Calculated properties

1. GeNSc2 in R-3m, neutral Sc-site vacancy, supercell of 28 atoms: r²SCAN density of states within about 0.4 eV of the Fermi energy 0.305 states/eV per atom
2. Al3Ti2 in P4/m, substitutional Ge impurity at the Al site (next to 6 Al and 6 Ti), 1 of 24 replaced: mBEEF density of states within about 0.4 eV of the Fermi energy 0.548 states/eV per atom
3. SrZn11 in I41/amd, substitutional Ag impurity at the Zn site (site 3 of 3), 1 of 22 replaced: HSE06 density of states within about 0.4 eV of the Fermi energy 0.184 states/eV per atom
4. CrPt3 in I4/mmm, antiferromagnetic order between adjacent (100) planes: PBEsol density of states within about 0.4 eV of the Fermi energy 1.094 states/eV per atom, maximum atom-resolved spin moment 2.563 Bohr magnetons, total energy with respect to the ferromagnetically initialized calculation -65.20 meV per Cr atom; vs experiment: CrPt3 (Pm-3m): ordered moment 2.22 μB (for Cr, 300 K, ordered alloy)
5. Ru5Co7 in P3m1: PBEsol density of states within about 0.4 eV of the Fermi energy 1.073 states/eV per atom, spin polarisation near the Fermi level -19.47 %, maximum atom-resolved spin moment 1.761 Bohr magnetons
6. AlAu3 in I4/mcm: AM05 density of states within about 0.4 eV of the Fermi energy 0.259 states/eV per atom
7. perovskite strontium ferrate(IV), substitutional K impurity at the Sr site, 1 of 8 replaced: r²SCAN density of states within about 0.4 eV of the Fermi energy 0.148 states/eV per atom, spin polarisation near the Fermi level 3.84 %, maximum atom-resolved spin moment 3.233 Bohr magnetons
8. MgIn3Ga2O8 in Imm2: BLYP density of states within about 0.4 eV of the Fermi energy 0.096 states/eV per atom
9. CrNbPt6 in P4/mmm, neutral O interstitial, supercell of 32 atoms: HSE06 density of states within about 0.4 eV of the Fermi energy 0.391 states/eV per atom, spin polarisation near the Fermi level 18.79 %, net magnetic moment of the simulation cell (spin only) 14.74 Bohr magnetons, maximum atom-resolved spin moment 3.613 Bohr magnetons
10. Al9Pt2Sr in P6/mmm, keeping the SrCo2Al9 lattice: PBEsol density of states within about 0.4 eV of the Fermi energy 0.353 states/eV per atom
11. TaNbMn in Imma, spins alternating (110) planes: PBEsol density of states within about 0.4 eV of the Fermi energy 1.080 states/eV per atom, maximum atom-resolved spin moment 0.003 Bohr magnetons, total energy relative to the ferromagnetically initialized calculation 9.22 meV per Mn atom
12. CrPPd5 in P4/mmm, neutral native Cr interstitial, supercell of 28 atoms: PBEsol density of states within about 0.4 eV of the Fermi energy 0.672 states/eV per atom, spin polarisation near the Fermi level 67.63 %, net magnetic moment of the simulation cell (spin only) 17.98 Bohr magnetons, maximum atom-resolved spin moment 3.299 Bohr magnetons
13. 1T-niobium disulphide in P-3m1, substitutional Au impurity at the Nb site, 1 of 9 replaced: LDA+SOC density of states within about 0.4 eV of the Fermi energy 0.508 states/eV per atom
14. N8Ti3Y5 in R-3m, ordered C2/m structure with 50% unlike-atom pairs: HSE06 density of states within about 0.4 eV of the Fermi energy 0.227 states/eV per atom, E − E(R-3m ordering) 0.000 meV atom⁻¹
15. CGeSi8 in Cm: PBEsol density of states within about 0.4 eV of the Fermi energy 0.095 states/eV per atom
16. Ag3Ba2MgZn4 in P-4m2: SOGGA density of states within about 0.4 eV of the Fermi energy 0.577 states/eV per atom